- Pt2Ni5 [C2/m]: DFT-r2SCAN cell volume (14 atoms) 168.8 Å³
- MgZnIn4N4F4 [F-43m]: DFT-PBE cell volume 832.3 Å³, number of formula units Z 4, volume per atom 14.86 Å³
- Ni5Al6 [Immm]: DFT-HSE06 cell volume 275.5 Å³, number of atoms in the cell 22
- BeCdGeTe4 [I-4]: PET-MAD-S 1.6 (machine-learned potential) cell volume 427.4 Å³, number of atoms in the cell 14, volume per atom 30.53 Å³
- FrKI2 [R-3m]: DFT-PBEsol cell volume (hexagonal axes, 12 atoms) 604.8 Å³, volume per atom 50.40 Å³
- Ca2BN2Br [R-3m]: DFT-PBE cell volume (hexagonal axes) 340.2 Å³, number of atoms in the cell 18, volume per atom 18.90 Å³
- rubidium tetrachlorocuprate (Rb2CuCl4) [Cmce]: LAK cell volume (28 atoms) 801.6 Å³
- K2PdF6 [P-3m1]: DFT-PBEsol cell volume 132.5 Å³, number of atoms in the cell 9
- titanium nitride (TiN): DFT-PBE cell volume (Z = 4) 76.71 Å³, volume per atom 9.589 Å³
- LiB4O2N3 [Fmm2]: r2SCAN+rVV10 cell volume 387.2 Å³, number of formula units Z 4
- Cd2ZnO2Cl2 [C2/m]: DFT-HSE06 cell volume (14 atoms) 250.1 Å³
- beryllium sulfide (BeS) [P-3m1]: PBEsol+D3(BJ) cell volume (Z = 2) 58.57 Å³, volume per atom 14.64 Å³
- Sr2MoWO6 [P-1]: vdW-DF3-opt1 cell volume 125.4 Å³, number of formula units Z 1
- rutile germanium dioxide: DFT-PBEsol cell volume 56.56 Å³, number of formula units Z 2
- V3GaO6 [R3]: SOGGA cell volume (hexagonal axes) 294.1 Å³, number of atoms in the cell 30
- NiCu2Au8 [C2/m]: DFT-r2SCAN cell volume 349.4 Å³, number of atoms in the cell 22
- SrCa2Cu2N3 [I4/mmm]: DFT-r2SCAN cell volume (16 atoms) 261.1 Å³, volume per atom 16.32 Å³
- cubic V4GaS8: DFT-PBE cell volume 927.4 Å³, number of formula units Z 4
- Ba3MoO6 [R-3]: DFT-r2SCAN cell volume (hexagonal axes, 60 atoms) 1103 Å³, volume per atom 18.39 Å³
- Si3H3OBr7·H2O [P1]: r2SCAN+D4 cell volume 399.0 Å³, number of atoms in the cell 17, volume per atom 23.47 Å³
- CsSrBi [P4/nmm]: r2SCAN+rVV10 cell volume 294.9 Å³, number of formula units Z 2
- Cd2PtAg [Pmmm]: optB88-vdW cell volume 73.31 Å³, number of formula units Z 1, volume per atom 18.33 Å³
- RbOs2P2 [I4/mmm]: r2SCAN+rVV10 cell volume (10 atoms) 209.1 Å³, volume per atom 20.91 Å³
- Cs2WF4Cl2 [P4/mmm]: DFT-PBEsol cell volume (9 atoms) 193.0 Å³